When Br10 Ca3 Rb4 in I4/mmm is calculated with r2SCAN+rVV10, the elastic stiffness constant C$_{11}$ is 49.2 GPa, the elastic stiffness constant C$_{12}$ is 6.4 GPa, the elastic stiffness constant C$_{13}$ is 8.4 GPa, the elastic stiffness constant C$_{33}$ is 41.8 GPa, the elastic stiffness constant C$_{44}$ is 5.2 GPa and the elastic stiffness constant C$_{66}$ is 7.1 GPa.
When Sn$_2$Se$_3$ (tin sesquiselenide) in Pnma is calculated with r2SCAN+rVV10, the elastic stiffness constant C$_{11}$ is 31.6 GPa, the elastic stiffness constant C$_{12}$ is 24.7 GPa, the elastic stiffness constant C$_{13}$ is 18.4 GPa, the elastic stiffness constant C$_{22}$ is 82.4 GPa, the elastic stiffness constant C$_{23}$ is 21.7 GPa and the elastic stiffness constant C$_{33}$ is 33.5 GPa.
We ran r2SCAN on monoclinic copper germanium sulphide and found that its elastic stiffness constant C$_{11}$ is 145 GPa, its elastic stiffness constant C$_{12}$ is 56.5 GPa, its elastic stiffness constant C$_{13}$ is 47.6 GPa, its elastic stiffness constant C$_{22}$ is 146 GPa, its elastic stiffness constant C$_{23}$ is 48.4 GPa and its elastic stiffness constant C$_{33}$ is 143 GPa.
When In4 Pd2 Sr1 Y1 in Amm2 is calculated with r2SCAN, the elastic stiffness constant C$_{44}$ is 22.4 GPa, the elastic stiffness constant C$_{55}$ is 34.9 GPa and the elastic stiffness constant C$_{66}$ is 59.3 GPa.
We ran r2SCAN on In1 Sc1 Zr2 in I4/mmm and found that its elastic stiffness constant C$_{11}$ is 130 GPa, its elastic stiffness constant C$_{12}$ is 75.8 GPa, its elastic stiffness constant C$_{13}$ is 61.0 GPa, its elastic stiffness constant C$_{33}$ is 131 GPa, its elastic stiffness constant C$_{44}$ is 64.9 GPa and its elastic stiffness constant C$_{66}$ is 47.4 GPa.
We ran r2SCAN on Cr3PtN in P-4m2 and found that its elastic stiffness constant C$_{11}$ is 299 GPa, its elastic stiffness constant C$_{12}$ is 121 GPa, its elastic stiffness constant C$_{13}$ is 85.5 GPa, its elastic stiffness constant C$_{33}$ is 309 GPa, its elastic stiffness constant C$_{44}$ is 87.7 GPa and its elastic stiffness constant C$_{66}$ is 92.5 GPa.
We ran r2SCAN on YSAG (yttrium scandium aluminium garnet) and found that its elastic stiffness constant C$_{11}$ is 303 GPa, its elastic stiffness constant C$_{12}$ is 105 GPa and its elastic stiffness constant C$_{44}$ is 87.3 GPa.
When Ag1 Mg1 Sc2 in P4/mmm is calculated with r2SCAN, the elastic stiffness constant C$_{11}$ is 138 GPa, the elastic stiffness constant C$_{12}$ is 9.6 GPa, the elastic stiffness constant C$_{13}$ is 52.1 GPa, the elastic stiffness constant C$_{33}$ is 104 GPa, the elastic stiffness constant C$_{44}$ is 60.1 GPa and the elastic stiffness constant C$_{66}$ is 28.5 GPa.
When Pd1 S4 V2 in P$\bar{1}$ is calculated with r2SCAN, the elastic stiffness constant C$_{45}$ is -12.7 GPa, the elastic stiffness constant C$_{46}$ is 1.5 GPa and the elastic stiffness constant C$_{56}$ is 5.3 GPa.
When Y1 Zn3 Zr1 in Cmcm is calculated with r2SCAN, the elastic stiffness constant C$_{11}$ is 115 GPa, the elastic stiffness constant C$_{12}$ is 58.2 GPa, the elastic stiffness constant C$_{13}$ is 65.9 GPa, the elastic stiffness constant C$_{22}$ is 167 GPa, the elastic stiffness constant C$_{23}$ is 55.4 GPa and the elastic stiffness constant C$_{33}$ is 169 GPa.
When Ag2 Au8 Sc1 in C2/m is calculated with r2SCAN, the elastic stiffness constant C$_{46}$ is 0.1 GPa.
When Au1 Pd2 Zn6 in P$\bar{6}$2m is calculated with r2SCAN, the elastic stiffness constant C$_{11}$ is 184 GPa, the elastic stiffness constant C$_{12}$ is 130 GPa, the elastic stiffness constant C$_{13}$ is 89.7 GPa, the elastic stiffness constant C$_{33}$ is 153 GPa and the elastic stiffness constant C$_{44}$ is 20.8 GPa.